{"formula": "Bi2ZnTiO6", "sg": "Cm", "xc": "r²SCAN with spin–orbit coupling", "largest principal value of the undoped σ/τ tensor at 900 K [×10¹⁸ per Ω m s]": 0.0013, "electrical conductivity divided by relaxation time (undoped, second-best conducting axis, 900 K) [×10¹⁸ per Ω m s]": 0.0011, "electrical conductivity divided by relaxation time (undoped, third-best conducting axis, 900 K) [×10¹⁸ per Ω m s]": 0.00069}
{"formula": "CoPS", "sg": "Pbca, #61", "xc": "HSE06 with spin–orbit coupling", "undoped electrical conductivity over relaxation time along the a axis at 900 K [×10¹⁸ per Ω m s]": 6.8e-05, "σ_bb/τ at zero doping and T = 900 K [×10¹⁸ per Ω m s]": 0.00015, "intrinsic c-axis conductivity normalised by the relaxation time τ at 900 K [×10¹⁸ per Ω m s]": 0.00010}